monoclinic HfCu2Te3 [C2/m], conduction-band electrons
functional: r²SCAN with spin–orbit coupling
remark: The undoped crystal's own electrons and holes change the coefficient by 10 μV/K or more up to 10¹⁹ per cm³ at 300 K, up to 10²⁰ at 600 K and up to 10²⁰ at 900 K, and the second set's often at heavier doping and lower temperature too. Those values, of which some even have their sign reversed, hang on the gap, and on giving electrons and holes the same relaxation time. r2SCAN usually makes a gap too narrow. HSE06 gives these bands a gap of 0.41 eV
Seebeck coefficient S at room temperature and doping concentration 1e+19 cm⁻³: -270 uV/K
Seebeck coefficient S at room temperature and doping concentration 1e+20 cm⁻³: -142 uV/K

trigonal Nb3TiLaBa4O15 [P3m1]
functional: r²SCAN
largest purely electronic Pockels coefficient r_el: 0.13 pm/V

orthorhombic K3AsSe4 [Pnma]
functional: r²SCAN+rVV10 shifted to the HSE06 gap
calculated excess of the optical onset over the energy gap: 0.20 eV
threshold energy for direct absorption of 10 per micrometer: 2.63 eV
optical absorption coefficient for vertical transitions at a wavelength of 589 nm: 0.00 per μm
ideal PCE at 0.5 μm absorber thickness (direct transitions only): 12.8 %

InGaS2Se [Cmc21]
functional: r²SCAN+D3(BJ)
lattice constant a: 3.846 angstrom
unit-cell parameter b: 19.50 angstrom
c-axis length: 6.214 angstrom
density: 4.669 g cm⁻³
mean distance to the closest neighbouring atom: 2.353 angstrom